Simulation summary

r²SCAN+U gives WMo3O6 (space group R3, #146) (temperature: 300) (remark: without scattering by spins) a largest principal value of the r2SCAN+U BTE lattice thermal conductivity tensor at room temperature of 27.12 W m-1 K-1, an orientation-averaged κph at room temperature with all elements monoisotopic (Boltzmann transport, r2SCAN with a Hubbard U correction) of 19.09 W m-1 K-1, a κL along a at room temperature (BTE, r2SCAN+U) of 14.52 W m-1 K-1, a κ_lat,b (300 K, BTE, r²SCAN+U) of 14.52 W m-1 K-1 and a κL along c at room temperature (r2SCAN+U, phonon BTE) of 27.12 W m-1 K-1.
r²SCAN+U gives ZnNi(BO3)2 (space group R-3) (temperature: 300) a largest principal value of the r2SCAN+U BTE lattice thermal conductivity tensor at room temperature of 16.30 W m-1 K-1, an orientation-averaged κph at room temperature with all elements monoisotopic (Boltzmann transport, r2SCAN with a Hubbard U correction) of 14.78 W m-1 K-1, a r2SCAN+U BTE 4ph share of heat-carrying phonon scattering at room temperature of 6.8 %, a MFP above which phonons contribute half of κL at room temperature from the Boltzmann transport equation with r²SCAN+U of 42.8 nm, a κL along a at room temperature (BTE, r2SCAN+U) of 16.30 W m-1 K-1 and a κ_lat,b (300 K, BTE, r²SCAN+U) of 16.30 W m-1 K-1.